CsRbS (#129) / QSGW with the vertex / quasiparticle band gap from QSGW including vertex corrections: 4.11 eV / vertex-corrected QSGW direct band gap: 4.11 eV